Simulation summary

According to HSE, Te in place of Si at the interface of TiN(001) on Si(001) (1.35×10¹⁴ per cm²) (remark: a lone dopant may differ; an idealized interface; the same calculation in r2SCAN failed its lab check) has an energy with respect to the main interfacial site when replacing Si in the silicon interior of 3.12 eV, a ΔE (substituting for Si in Si atomic layer 3, relative to the main interface site) of 1.67 eV and a relative energy when substituting for Si in the first Si atomic layer (main interface site = 0) of 0.00 eV.
At the r²SCAN level, Se in place of Si at the interface of SiO2 on Si(001), rough model (1.69×10¹⁴ per cm²) (remark: another sort of site lies lower; energies inside the oxide are probably several eV too high; a lone dopant may differ; an idealized interface; this method failed its lab check) shows an energy with respect to the main interfacial site when replacing Si in the silicon interior of 0.84 eV, an energy at the substitutional site in the sixth Si atomic layer relative to the main interface site of 0.92 eV, a ΔE (substituting for Si in Si atomic layer 3, relative to the main interface site) of 0.18 eV, a relative energy when substituting for Si in the first Si atomic layer (main interface site = 0) of 0.88 eV, an E(Si site, 2nd atomic layer of Si) − E(main interface site) of 0.00 eV and a relative energy of the impurity substituting for O at the interface, referenced to the main interface site of -1.40 eV.
At the HSE level, C substituting for Si at the Si(001)/SiO2 interface (dimer-containing model) (1.69×10¹⁴ per cm²) (remark: energies inside the oxide are probably several eV too high; an idealized interface; this method failed its lab check) shows an energy with respect to the main interfacial site when replacing Si in the silicon interior of 0.83 eV, an E(Si site, 2nd atomic layer of Si) − E(main interface site) of 0.00 eV and an energy difference ΔE (Si site in the bulk-like region of SiO2 minus main interfacial site) of 5.16 eV.
At the r²SCAN level, Se in place of Ge or Si at the interface of NiSi0.5Ge0.5(010) on Si0.5Ge0.5(001) (1.62×10¹⁴ per cm²) (remark: a nearly equal site gives another shift; an idealized interface; this method failed its lab check) shows an energy difference ΔE (Si site in the bulk-like region of Si0.5Ge0.5 minus main interfacial site) of 1.36 eV, an energy difference ΔE (Ge site in the bulk-like region of Si0.5Ge0.5 minus main interfacial site) of 1.23 eV, an energy at the Si site in the seventh atomic layer of Si0.5Ge0.5 relative to the main interface site of 1.26 eV, an E(Ge site, Si0.5Ge0.5 atomic layer 3) − E(main interface site) of 0.63 eV, a relative energy (Ge site in the 2nd atomic layer of Si0.5Ge0.5 vs. main interface site) of 0.19 eV and a ΔE vs. main interface site (Ge site, Si0.5Ge0.5 atomic layer 1) of 0.02 eV.